Simulation summary

Li₂GeF₆ (P3̄1m, no. 162) by r2SCAN+rVV10 => magnetic moment per formula unit 0.00 μB
Co₂CuAl₃ (C2/m, no. 12) by PBE (remark: another spin order may be lower) => magnetic moment per formula unit 1.07 μB
Sc₃CoC₄ (Immm, no. 71) by r2SCAN => magnetic moment per formula unit 0.00 μB
MnFeB2 (Amm2) by MS-PBEl => magnetic moment per formula unit 4.01 μB
B2 CoFe (Pm3̄m, no. 221) by r2SCAN+rVV10 => magnetic moment per formula unit 4.78 μB
pyrite-type MnS₂ by revPBE (remark: in its own antiferromagnetic order) => magnetic moment per formula unit 0.00 μB
CaAl₂C₂ (P3̄m1, no. 164) by r2SCAN => magnetic moment per formula unit 0.00 μB
Ra₂P (I4̄2d, no. 122) by r2SCAN+D4 => magnetic moment per formula unit 0.00 μB